First-principles data

* Dy2NiPtO6 in No. 14: r²SCAN+U volume of the unit cell (20 atoms) 227.6 Å³, volume per atom 11.38 Å³
* Pd5AlSn in P4/mmm: r2SCAN volume of the unit cell 115.2 Å³, number of atoms in the cell 7
* VTi2Si3C6 in No. 156: r2SCAN volume of the unit cell (Z = 1) 137.5 Å³
* Cs2V2Te2S in No. 65: r²SCAN+rVV10 volume of the unit cell (28 atoms) 863.2 Å³